DFT results

Formula & Space group & Theory & Remark & Result \\
\hline
YZnAl & Imma & r2SCAN meta-GGA & - & volume of the unit cell 233.8 Å³; number of atoms in the cell 12; volume per atom 19.48 Å³ \\
gold & - & revPBE & - & unit cell volume (4 atoms) 73.40 Å³ \\
SrZnGa2S5 & P212121 & r2SCAN meta-GGA & - & cell volume (Z = 4) 838.8 Å³ \\
ZnLiNaTe2 & No. 156 & HSE06 hybrid DFT & - & conventional cell volume (5 atoms) 132.3 Å³; volume per atom 26.46 Å³ \\
Rh2UGe2 & No. 129 & PET-OMat-S (machine-learned potential) & not the ground state & unit cell volume 178.0 Å³; number of formula units Z 2 \\
HgNaCsSe2 & No. 119 & PET-OMat-S (machine-learned potential) & - & cell volume (Z = 2) 322.0 Å³ \\
Y4CON2 & R-3m & DFT (PBEsol) & - & unit-cell volume (hexagonal axes) 703.7 Å³; number of atoms in the cell 48; volume per atom 14.66 Å³ \\
Pb4SnS4Se & R-3m & rev-vdW-DF2 & - & conventional cell volume (hexagonal axes, Z = 3) 835.0 Å³ \\